We ran r2SCAN+rVV10 on La4SbAsS2 [P2/m] and found that its main component Vzz of the EFG tensor at Sb is 1.72 ×10²¹ V/m², its EFG asymmetry (Sb) is 0.60, its Sb quadrupolar coupling constant CQ (absolute value) is 22.6 MHz, its highest pure quadrupole resonance frequency of antimony is 6.39 MHz, its main component Vzz of the EFG tensor at As is 1.20 ×10²¹ V/m² and its EFG asymmetry (As) is 0.10.